DFT results

Ba1 Cu1 Mg4 (space group #51) was studied in r²SCAN, where its orbital-resolved DOS at E_F for Ba 5d (eV⁻¹ per Ba atom) equals 1.34 and its orbital-resolved DOS at E_F for Cu 3d (eV⁻¹ per Cu atom) equals 0.055.

a (1 0 0)-oriented Pb1 S2 surface (space group #205) was studied in r2SCAN+rVV10, where its surface ionization potential (IP) equals 4.5 eV.

Ge2 Hf1 O8 Pb1 (space group #65) was studied in GGA-PBEsol (remark: doubtful), where its ε_s equals 19.

Within r²SCAN, Ca1 O7 P2 Pd1 (space group #74) is found to have a 4d-projected electron count per Pd site in the occupied bands of 8.6, a band center ε_4d − E_VBM of occupied Pd states of -2.88 eV, a 3p-projected electron count per P site in the occupied bands of 1.1, a band center ε_3p − E_VBM of occupied P states of -7.45 eV, a 2p-projected electron count per O site in the occupied bands of 5.0 and a band center ε_2p − E_VBM of occupied O states of -5.12 eV.

Within HSE, a F substitutional on O (F_O) in Ge1 O4 Si1 (space group #152) (crystallographic site 6c, frac. coords. [0.13, 0.72, 0.79]) is found to have a donor level (+/0) above E_v of 4.35 eV, a donor level (+/0) below E_c of 2.16 eV, an acceptor level (0/−) above E_v of 4.52 eV and an acceptor level (0/−) below E_c of 1.98 eV.

Cl1 K2 Sb1 Sn1 (space group #156) was studied in r2SCAN+rVV10, where its formation energy from the elements equals -1.2 eV/atom.

Within r²SCAN, LaNiCu (space group C2/m) is found to have an abs(C_Q) for Ni of 21.6 MHz, a highest nuclear quadrupole resonance frequency of nickel of 11.2 MHz, an EFG V_zz (Cu) of 4.01 ×10²¹ V/m², a quadrupole asymmetry parameter for copper of 0.03, an abs(C_Q) for Cu of 21.3 MHz and a highest nuclear quadrupole resonance frequency of copper of 10.7 MHz.

Valence-band holes in Cd2 O1 Te1 (space group #122) was studied in HSE06 + spin-orbit coupling, where its Seebeck coefficient at room temperature and a carrier concentration of 1e+18 cm⁻³ equals 651 μV/K, its Seebeck coefficient at room temperature and a carrier concentration of 1e+19 cm⁻³ equals 454 μV/K, its Seebeck coefficient at room temperature and a carrier concentration of 1e+20 cm⁻³ equals 265 μV/K and its Seebeck coefficient at room temperature and a carrier concentration of 1e+21 cm⁻³ equals 100 μV/K.

Within r²SCAN, CsSbO2 (space group C2/c) (at 300 K) is found to have a lattice contribution to the thermal conductivity along a within one grain of size 100 nm of 1.1 W m-1 K-1, a grain-interior phonon thermal conductivity parallel to b at 100 nm grain size of 0.51 W m-1 K-1 and a grain-interior phonon thermal conductivity parallel to c at 100 nm grain size of 2.1 W m-1 K-1.

Within HSE, C16H13ClO3S (space group P-1) is found to have a calculated electronic band gap of 4.0 eV.

Within r²SCAN, the Mössbauer signal from 193Ir nuclei in Ba1 Ir1 Sr4 (space group #12) is found to have a δ(Ir) relative to metallic Ir of 2.12 mm/s.

Within RPA@r2SCAN, cubic KTaO3 (initial symmetry P4mm) (remark: doubtful: it includes the strain energy of another functional's geometry) is found to have a ΔE (vs. Pm-3m phase) of -0.02 meV atom⁻¹.

NaH4WNS4 (space group I-4) was studied in optPBE-vdW, where its lowest optical phonon frequency at Γ (imaginary shown as negative) equals -81.63 cm⁻¹.

Within GGA-PBEsol, Gd5 La1 Mg2 Pt1 (space group #38) is found to have a volume of 28 Å³/atom.

Co1 O6 Pt1 Te1 (space group #102) was studied in r2SCAN+U, where its largest sphere-integrated spin magnetic moment equals 2.56 Bohr magnetons and its stabilization energy of the best altermagnetic state over the best competing magnetic state equals -6.5 meV per magnetic atom.

S2 Te1 Y2 (space group #71) was studied in r2SCAN and r2SCAN+rVV10, where its highest longitudinal-optic (LO) polar mode frequency equals 367 cm⁻¹.

Within r²SCAN, Cu1 S2 Sc6 Se3 (space group #12) is found to have an imaginary part of the interband dielectric function at 0.5 eV of 37, an imaginary part of the interband dielectric function at 0.75 eV of 35, an imaginary part of the interband dielectric function at 1 eV of 28, an imaginary part of the interband dielectric function at 1.25 eV of 21, an imaginary part of the interband dielectric function at 1.5 eV of 14 and an imaginary part of the interband dielectric function at 2 eV of 7.9.

Within GGA-PBEsol, Ti2C (space group P-3m1) is found to have a volume of 13 Å³/atom.

Within r2SCAN+rVV10, Bi4 Cl3 I1 O4 (space group #99) is found to have a m_n* parallel to the (001) plane of 0.29 mₑ and a m_e* along c of 1.5 mₑ.

Within r²SCAN, Ir1 Pd2 Sn4 (space group #166) is found to have an imaginary part of the interband dielectric function at 0.5 eV of 28, an imaginary part of the interband dielectric function at 0.75 eV of 24, an imaginary part of the interband dielectric function at 1 eV of 32, an imaginary part of the interband dielectric function at 1.25 eV of 27, an imaginary part of the interband dielectric function at 1.5 eV of 17 and an imaginary part of the interband dielectric function at 2 eV of 20.

Within r2SCAN shifted to the HSE06 gap, O5 Rh1 Sc1 Sr2 (space group #36) is found to have a long-wavelength limit of the optical refractive index n_∞ of 2.13, an ion-clamped dielectric constant of 4.56, a 589 nm refractive index of 2.21, a long-wavelength birefringence of 0.199, a refractive-index anisotropy at 589 nm of 0.246 and an Abbe number V_d of 18.

Within r2SCAN+rVV10, a-Zr21.4Bi14.3O64.3 (remark: a learned potential made the glass) is found to have an electronic dielectric constant of 5.01 and an ε_s of 27.2.

Within r2SCAN+rVV10, LaIClF (space group R3m) is found to have a m_n* parallel to the (001) plane of 29 mₑ.

Within PBEsol+DMFT, Fe6GaGe (space group P4/mmm) (+1.5% biaxial strain in the (001) plane) is found to have a largest lasting magnetic moment of any d shell in the paramagnetic regime of 1.838 Bohr magnetons and a largest unscreened (instantaneous) d-shell local moment of 2.337 Bohr magnetons.